Compound; Symmetry; Method; Result
Na8SrCa(CN2)6; Pm-3m; DFT-r2SCAN; "cell volume V (28 atoms) 389.5 Å³; volume per atom 13.91 Å³"
Al3PSb2; I-4m2; WC; cell volume V (Z = 2) 311.1 Å³
ScCoSb; F-43m; DFT-r2SCAN; "cell volume V (12 atoms) 226.9 Å³; volume per atom 18.91 Å³"
Ta2Nb2As5P3; P1; DFT-r2SCAN; cell volume V (12 atoms) 208.3 Å³
Mo2AsP; Pmc21; AM05; cell volume V (8 atoms) 119.2 Å³
RuPt; P4/mmm; r2SCAN+rVV10; "cell volume V 28.56 Å³; number of formula units Z 1; volume per atom 14.28 Å³"
NbMoGe2; Imm2; DFT-HSE06; "cell volume V 133.8 Å³; number of atoms in the cell 8"
Hf6Zn6N; Fd-3m; DFT-r2SCAN; "cell volume V 1686 Å³; number of formula units Z 8; volume per atom 16.21 Å³"
Ba2MgUS6; P21/c; r2SCAN+rVV10; cell volume V (20 atoms) 503.2 Å³
ScHfN2; P4/mmm; DFT-r2SCAN; "cell volume V 45.68 Å³; number of formula units Z 1"
ZrTa5Mo6; Immm; DFT-r2SCAN; "cell volume V 405.6 Å³; number of formula units Z 2"
Ca2Sn2AsP; P4mm; PET-MAD-S 1.6 (machine-learned potential); cell volume V (6 atoms) 158.2 Å³